First-principles data

W4Ru2CoCu (Amm2, No. 38) was studied in r²SCAN, where its volume of the unit cell (16 atoms) equals 226.0 Å³. Ag3AlGa2O6 (C2/m) was studied in r²SCAN, where its cell volume (Z = 2) equals 279.5 Å³. Within vdW-DF-C09, NaScSn2O6 (R3, No. 146) is found to have a conventional cell volume (hexagonal axes, Z = 3) of 371.3 Å³. Within r2SCAN+rVV10, Y4AgTe (Pnma, No. 62) is found to have a unit-cell volume (Z = 4) of 658.6 Å³.